Computed values

We ran r2SCAN+rVV10 on Ba2 Bi2 Sn3 (C2/m) and found that its Ba 5d partial density of states at the Fermi level per eV per Ba atom is 0.36, its Sn 5s partial density of states at the Fermi level per eV per Sn atom is 0.079, its Sn 5p partial density of states at the Fermi level per eV per Sn atom is 0.53, its Bi 6s partial density of states at the Fermi level per eV per Bi atom is 0.041 and its Bi 6p partial density of states at the Fermi level per eV per Bi atom is 0.37. We ran r2SCAN on ScZr2Si2 (P4/mbm) and found that its Sc 3d partial density of states at the Fermi level per eV per Sc atom is 0.93, its Zr 4d partial density of states at the Fermi level per eV per Zr atom is 0.95 and its Si 3p partial density of states at the Fermi level per eV per Si atom is 0.11.